DFT results

Pt8Li (I4/mmm)
functional: DFT-LDA
density of states within about 0.2 eV of the Fermi energy: 0.994 states/eV per atom

hafnon (HfSiO4), Zr(Si) center
functional: r²SCAN with HSE06 band edges
(0/2-) thermodynamic transition level above the valence band edge: 6.49 eV
(0/2-) thermodynamic transition level below the conduction band edge: 0.76 eV
(2-/3-) thermodynamic transition level above the valence band edge: 6.93 eV
(2-/3-) thermodynamic transition level below the conduction band edge: 0.31 eV
(3-/4-) thermodynamic transition level above the valence band edge: 7.21 eV
(3-/4-) thermodynamic transition level below the conduction band edge: 0.04 eV

Sr2AgCl6 (P21/c)
functional: r²SCAN+rVV10
valence-band hole effective mass at an angle of 5° to the reciprocal axis c*: 2.5 mₑ
effective mass of holes in the b direction: 12 mₑ
hole effective mass at 5° from the a axis: 17 mₑ

RbCuBr2F (P21/m)
functional: r²SCAN+U+rVV10
volume: 24.4 A^3/atom

BaCuPuTe4 (P21/m)
functional: r²SCAN+rVV10
net spin moment: 0.00 μB/atom

M-type GdTaO4 (C2/c), O 1s core level
functional: HSE06 hybrid DFT
binding energy below the valence band edge: 526.44 eV

GaAlP2 (I-42d), P(Al) center
functional: r²SCAN with HSE06 band edges
spectral width of the emission at T = 300 K (e⁻ capture, initial q = +2): 0.28 eV

Y3AmV4O16 (C222)
functional: HSE06 hybrid DFT
theoretical VBM–CBM gap: 2.91 eV

D03 Fe3Ga (Fm-3m)
functional: GGA-PBEsol
300 K current-weighted mean free path of conduction electrons: 16 nm
transport spin polarization P (majority minus minority): 69 %

Ag2HgGeSe2S2 (C2)
functional: r²SCAN+rVV10
density-of-states mass of conduction electrons: 0.13 mₑ
effective density of states in the conduction band at 300 K: 1.2e+18 per cm³
energy separation to the next conduction band: 1.93 eV
hole effective mass: 1.1 mₑ
hole density-of-states effective mass: 1.9 mₑ
valence band effective density of states N_v at 300 K: 6.4e+19 per cm³

MgCu2 on a Si(100) substrate
functional: r²SCAN with HSE06 band edges
remark: this method failed its lab check
barrier height Φ_Bn: 0.50 eV
barrier height Φ_Bp: 0.62 eV

cubic NbN(100)/rhombohedral Bi2Te2Se(0001) stack
functional: r²SCAN+rVV10
shortest distance across the interface: 3.04 angstrom
interface dipole: -0.963 eV

WS2 (P-6m2), O on S's site, site 2g at 0 0 0.4, in the growth that favours it most
functional: r²SCAN+rVV10 with HSE06 band edges
defect formation energy E^f for a mid-gap Fermi level: 0.45 eV

Ti3O5F (P-1)
functional: r²SCAN+U and HSE06
electronic dielectric constant: 5.16
lattice contribution to the static dielectric constant: 37.4
refractive index: 2.27
refractive index anisotropy (Δn): 0.320
normal-incidence reflectivity from ε_∞: 0.151
optical polarizability: 13.6 Å³ per formula unit

FeAl2Se4 (I-4)
functional: r2SCAN meta-GGA
formation energy relative to the convex hull: 13 meV atom⁻¹
cohesive energy per atom: 3.96 eV per atom
crystal density: 4.12 g/cm3

RbSnSeS2 (P-1)
functional: r²SCAN+rVV10
shortest Se–Se distance: 2.38 angstrom
minimum Sn–S interatomic distance: 2.41 angstrom
minimum Rb–S interatomic distance: 3.35 angstrom

Sb2P3N7 (C2/c)
functional: r2SCAN meta-GGA
theoretical smallest direct gap: 2.93 eV

Ba3SrTi2Re2O12 (Pn-3m)
functional: r²SCANh
net spin moment: 0.00 μB/atom

LiBaAgSnS4 (I-4)
functional: r²SCAN+rVV10
crystal density: 4.31 g/cm3
ΔE vs. competing phases: 3 meV atom⁻¹
cohesive energy per atom: 4.04 eV per atom

ZnCd2Se3 (I212121)
functional: HSE06 hybrid DFT
enthalpy of mixing ΔH_mix from the P6222 end members ZnSe and CdSe: 11.26 meV atom⁻¹

Nb2Pt9Ag (P4/mmm)
functional: r2SCAN meta-GGA
remark: metallic, and in good metals electrons carry most of the heat
bulk-to-shear modulus ratio: 2.69
longitudinal acoustic velocity: 4.50 km/s
shear wave velocity: 2.24 km/s
v_m: 2.52 km/s
characteristic Debye temperature Θ: 300 K
amorphous limit of the lattice thermal conductivity: 0.80 W/m·K

Ti4Os3 (R-3)
functional: r2SCAN meta-GGA
maximum local magnetic moment: 1.11 μ_B
saturation magnetization: 0.00 T
absolute value of the spin polarization at E_F: 0.00 %
magnetic energy difference ΔE = E_other − E_FM (lowest-energy other order): -7 meV per magnetic atom

LiEuP4O12 (C2/c)
functional: r2SCAN meta-GGA
average phonon frequency of the Li atoms: 407 cm⁻¹
average phonon frequency of the Eu atoms: 123 cm⁻¹
average phonon frequency of the P atoms: 639 cm⁻¹
average phonon frequency of the O atoms: 528 cm⁻¹

Cu5Sn2S7 (C2)
functional: r2SCAN meta-GGA
elastic stiffness constant C44: 41.4 GPa
elastic stiffness constant C55: 26.2 GPa
elastic stiffness constant C66: 42.6 GPa
elastic stiffness constant C15: -11.6 GPa
elastic stiffness constant C25: 0.4 GPa
elastic stiffness constant C35: 11.1 GPa